Simulation summary

According to r2SCAN, Ga3Pt2FeU3 (No. 174) (remark: doubtful) has a cell volume (Z = 1) of 168.7 Å³.
According to r2SCAN, ZnAg5 (P4/mmm) has a cell volume of 100.3 Å³ and a number of atoms in the cell of 6.